Calculated properties

Formula & Space group & Theory & Result \\
\hline
hcp Tm & P6$_{3}$/mmc, No. 194 & r2SCAN meta-GGA & unscreened intraband plasma energy 3.44 eV; minimum unscreened plasma energy over polarizations 3.21 eV; first (lowest) plasmon energy 7.44 eV; opaque-surface solar absorptance α$_{sol}$ 47 %; luminous transmittance of a 10 nm thick film 24 %; hyperbolic spectral bandwidth Δ(ħω) 0.00 eV \\
Co$_{4}$Pd$_{3}$ intermetallic & R$\bar{3}$m, No. 166 & DFT (PBEsol) & theoretical VBM–CBM gap 0.00 eV \\